Compound, Symmetry, Method, Remark, Result
SnNbTe4, C2/m, r²SCAN+D3(BJ), -, unit cell volume (Z = 2) 359.8 Å³
GdYP2, R-3m, GGA-PBE, -, "unit cell volume (hexagonal axes, Z = 3) 277.8 Å³; volume per atom 23.15 Å³"
CsMnBr3, P63/mmc, r²SCAN, not the ground state, unit cell volume 333.5 Å³; number of atoms in the cell 10; volume per atom 33.35 Å³
Y2Sc2Se3S, Pm, GGA-PBEsol, -, unit cell volume 166.1 Å³; number of atoms in the cell 8